GGA-PBEsol gives Sc$_3$In$_4$GaBAl$_3$N$_{12}$ (P3) a unit cell volume of 299.8 Å³ and a number of atoms in the cell of 24.
r²SCAN predicts that Al2MoO5 (P21/c) has a cell volume V (Z = 8) of 601.6 Å³.
GGA-PBEsol gives zinc-blende HgTe a unit cell volume (Z = 4) of 275.8 Å³.
r²SCAN+rVV10 predicts that AcSBr (P6$_3$mc) has a cell volume V of 389.3 Å³ and a number of atoms in the cell of 12.
r²SCAN+D3(BJ) gives Au7Cu2 (P-62m) a cell volume (9 atoms) of 145.1 Å³.
r²SCAN gives MgZrNi (P4/mbm) a unit cell volume (Z = 4) of 210.5 Å³ and a volume per atom of 17.54 Å³.
HISS predicts that CoPtNi2 (F222) (remark: doubtful: the cell isn't fully relaxed) has a unit cell volume (Z = 4) of 210.7 Å³.
SevenNet-l3i5 (machine-learned potential) predicts that pretulite (ScPO$_4$) has a unit-cell volume (Z = 4) of 259.2 Å³.